We ran r²SCAN+rVV10 shifted to the HSE06 gap on YAgSe₂ (P3m1) and found that its real part of the refractive index at 589 nm with the electric field perpendicular to c is 2.87 and its c-axis refractive index at 589 nm is 2.86.
When Cs₂LaBiS₄ (P2/m) is calculated with r²SCAN+rVV10, the me* (DOS) is 0.58 mₑ, the effective density of states in the conduction band at room temperature is 1.1e+19 per cm³, the energy offset of the second conduction band from the first is 0.64 eV, the hole effective mass is 0.77 mₑ, the valence-band density-of-states effective mass is 0.99 mₑ and the effective DOS Nv (T = 300 K) is 2.5e+19 per cm³.